{"compound": "Na2MnGe2S6", "space_group": "Cc", "method": "r2SCAN shifted to the HSE06 gap", "index of refraction at 37° to the a-axis for a wavelength of 589 nm": 2.18, "refractive index at 47° from [001] at a wavelength of 589 nm": 2.23, "refractive index nb at 589 nm": 2.24}
{"compound": "MgAlCrO4 spinel", "space_group": "#74", "method": "r2SCAN+U", "dω/dP of the highest-frequency phonon [cm-1/GPa]": 4.4, "Grüneisen constant of the highest-frequency vibration": 1.17, "minimum phonon Gruneisen parameter with a low-frequency cutoff of 50 cm-1": -0.05, "B [GPa]": 193}